Calculated properties

HgMnSSe (R3m) was studied in PBEsol, where its volume of the unit cell (hexagonal axes) equals 242.5 Å³ and its number of atoms in the cell equals 12.
rock-salt LaTe (Fm-3m) was studied in r²SCAN, where its volume of the unit cell (Z = 4) equals 273.5 Å³.
GeO$_{5}$SnSr (C2/c) was studied in r²SCAN, where its volume of the unit cell (32 atoms) equals 434.2 Å³.
Al$_{4}$Ba (I4/mmm) was studied in PET-OMat-S (machine-learned potential), where its volume of the unit cell equals 237.5 Å³ and its number of atoms in the cell equals 10.
Within PBEsol, NbO$_{8}$P$_{2}$Pb (C2/m) is found to have a volume of the unit cell of 330.4 Å³ and a number of formula units Z of 2.
MoTa$_{11}$ (Immm) was studied in SOGGA11, where its volume of the unit cell equals 439.4 Å³, its number of atoms in the cell equals 24 and its volume per atom equals 18.31 Å³.
rutile HfO$_{2}$ was studied in r²SCAN+rVV10, where its volume of the unit cell (Z = 2) equals 74.89 Å³.
Within r²SCAN, Cd$_{2}$HgMg$_{2}$Te$_{5}$ (Imm2) is found to have a volume of the unit cell of 693.9 Å³ and a number of formula units Z of 2.
Within r²SCAN+U, CuFeO$_{5}$Sc$_{2}$ (P-6m2) is found to have a volume of the unit cell (9 atoms) of 108.2 Å³.
Ir6Al5Si (Cmmm) was studied in HSE06, where its volume of the unit cell (24 atoms) equals 318.3 Å³.
MoReS$_{2}$Se$_{2}$ (P2$_{1}$/m) was studied in PBE+D3(BJ), where its volume of the unit cell equals 220.2 Å³, its number of atoms in the cell equals 12 and its volume per atom equals 18.35 Å³.
Cl$_{6}$GeMnTl$_{2}$ (R-3) was studied in PBEsol (remark: not the ground state), where its volume of the unit cell (hexagonal axes) equals 762.1 Å³ and its number of atoms in the cell equals 30.
Br$_{2}$Cl$_{4}$Cs$_{2}$S (I4/mmm) was studied in r²SCAN, where its volume of the unit cell equals 574.2 Å³ and its number of atoms in the cell equals 18.
Within r²SCAN, AlAs (I4/mmm) is found to have a volume of the unit cell (Z = 2) of 72.76 Å³.
Co$_{2}$SiZn (Cmmm) was studied in SevenNet-0 (machine-learned potential), where its volume of the unit cell (8 atoms) equals 90.92 Å³ and its volume per atom equals 11.37 Å³.
Cu4AlGaS6 (Cm) was studied in MACE-MPA-0 (machine-learned potential), where its volume of the unit cell equals 446.9 Å³, its number of formula units Z equals 2 and its volume per atom equals 18.62 Å³.
Within HSE06, LiTaO3 (R-3c) is found to have a volume of the unit cell (hexagonal axes) of 317.5 Å³ and a number of atoms in the cell of 30.
Within PBEsol, Hf$_{3}$Se$_{4}$Si$_{4}$Zr (I4mm) is found to have a volume of the unit cell of 427.3 Å³ and a number of formula units Z of 2.
MoN$_{2}$Ti (P4/mmm) was studied in PBEsol, where its volume of the unit cell (4 atoms) equals 38.38 Å³ and its volume per atom equals 9.596 Å³.
PdIn2 (Fm-3m) was studied in PET-OMat-S (machine-learned potential), where its volume of the unit cell (12 atoms) equals 271.1 Å³.
Within SevenNet-l3i5 (machine-learned potential), CdHgSeTe$_{4}$Zn$_{3}$ (Pm) is found to have a volume of the unit cell of 622.1 Å³ and a number of formula units Z of 2.
Within PET-MAD-S 1.6 (machine-learned potential), CuHfSc (I4mm) is found to have a volume of the unit cell of 113.2 Å³, a number of atoms in the cell of 6 and a volume per atom of 18.86 Å³.
AgAu$_{2}$CuIn$_{2}$ (C2) was studied in r²SCAN, where its volume of the unit cell (Z = 2) equals 221.6 Å³.
ScNbN2 (P63/mmc) was studied in r²SCAN, where its volume of the unit cell (8 atoms) equals 86.40 Å³.